Simulation summary

- α-NaFeO2-type potassium bismuth disulfide: r²SCAN unit cell volume (hexagonal axes, 12 atoms) 327.4 Å³
- intermetallic Ni4ZnAl3 (P4/mmm): LDA unit cell volume 90.73 Å³, number of formula units Z 1
- lanthanum palladium antimonide (LaPd6Sb) (P4/mmm): MACE-MPA-0 (machine-learned potential) volume of the conventional unit cell 142.8 Å³, number of formula units Z 1, volume per atom 17.85 Å³
- CoPt3Al4 (R3): r²SCAN unit cell volume (hexagonal axes, Z = 3) 334.1 Å³
- BaPdO3 (Pm-3m): LDA unit cell volume 64.32 Å³, number of atoms in the cell 5
- W3B (Cmcm): r²SCAN volume of the conventional unit cell 212.0 Å³, number of atoms in the cell 16, volume per atom 13.25 Å³
- F3ITh (Pnma): r2SCAN+rVV10 unit cell volume 363.4 Å³, number of atoms in the cell 20
- Y3CuO6 (C2/m): r2SCAN+rVV10 unit cell volume 271.0 Å³, number of formula units Z 2, volume per atom 13.55 Å³
- Li3CaMnN3 (R-3): r²SCAN volume of the unit cell (hexagonal axes) 517.9 Å³, number of formula units Z 6
- VMoGe4 (C2/m): HISS unit cell volume (12 atoms) 171.6 Å³
- aluminum boride (Al2B) (P-3m1): MS0 unit cell volume (Z = 2) 76.82 Å³
- magnesium beryllium selenide (MgBeSe2) (Cm): PET-OMat-S (machine-learned potential) unit cell volume 348.1 Å³, number of formula units Z 4
- Y12Co5Bi (Immm): r²SCAN unit cell volume (36 atoms) 904.7 Å³
- Rb2NpI5Cl (I4mm): r2SCAN+U volume of the conventional unit cell (Z = 2) 809.6 Å³
- Na3HoEr2Te6 (C2/m): r2SCAN+rVV10 volume of the unit cell (Z = 2) 733.2 Å³
- GaLiSSe (P3m1): LDA unit cell volume (8 atoms) 158.9 Å³